Simulation summary

CaInCrF6 (P312)
functional: BLYP
remark: another spin order may be lower
net moment: 3.00 μB/formula unit

TiN (No. 187)
functional: SCAN+rVV10
remark: another spin order may be lower
net moment: 0.77 μB/formula unit

Ga3VO7 (No. 160)
functional: HSE06
net moment: 0.00 μB/formula unit

Ca4CdO5 (I4/m)
functional: r2SCAN
net moment: 0.00 μB/formula unit

VPF (Cmmm)
functional: r2SCAN+D3(BJ)
remark: not the ground state
net moment: 1.33 μB/formula unit

ScSe2 (No. 58)
functional: r2SCAN
net moment: 0.00 μB/formula unit

Ba4Bi2Cd2O10(O2) (No. 8)
functional: r2SCAN
net moment: 0.00 μB/formula unit

SmTiO3Cl (C2/m)
functional: r2SCAN
remark: 4f moments left out
net moment: 0.00 μB/formula unit

Fe3Co3Si2 (No. 115)
functional: r2SCAN+rVV10
net moment: 11.01 μB/formula unit

Tm2V3Ge4 (No. 14)
functional: r2SCAN
remark: 4f moments left out
net moment: 0.00 μB/formula unit

Sm2BeGa2O7 (P-421m)
functional: r2SCAN
remark: 4f moments left out
net moment: 0.00 μB/formula unit

Mg5Zn(NO3)(OH)7F4 (P21)
functional: r2SCAN
net moment: 0.00 μB/formula unit

Fe2CoIr6 (No. 162)
functional: LDA
remark: another spin order may be lower
net moment: 5.86 μB/formula unit

SnMoO4 (No. 198)
functional: r2SCAN+U+rVV10
net moment: 0.00 μB/formula unit

Hf2V2CN3 (No. 25)
functional: LAK
remark: another spin order may be lower
net moment: 3.72 μB/formula unit

Cs2NbO3F (No. 8)
functional: r2SCAN+rVV10
net moment: 0.00 μB/formula unit